MnCrSb2O8 (space group Cmmm)
functional: r²SCAN+U
distance to the next valence band of its spin: 0.37 eV